DFT results

| crystal | space group | method | valence spin splitting [meV] | valence spin splitting coefficient α [eV Å] | conduction spin splitting [meV] | conduction spin splitting coefficient α [eV Å] |
|---|---|---|---|---|---|---|
| Ce2CdN2Se2 | P42/nmc | r²SCAN + SOC | 0.00 | 0.00 | 0.00 | 0.00 |
| K₂CuVS₄ | Fddd | r²SCAN + SOC | 0.00 | 0.00 | 0.00 | 0.00 |
| KNaPb₂Cl₆ | R3 | r²SCAN + SOC | 7 | 0.18 | 220 | 1.1 |
| YAt2Br | C2/m | r²SCAN + SOC | 0.00 | 0.00 | 0.00 | 0.00 |
| ZnP4O11 | P21/c | r²SCAN + SOC | 0.00 | 0.00 | 0.00 | 0.00 |
| Cu2HgSiSe2S2 | C2 | r²SCAN + SOC | 7 | 0.10 | 0.00 | 0.17 |
| Ra₂PI | R3̄m | r²SCAN + SOC | 0.00 | 0.00 | 0.00 | 0.00 |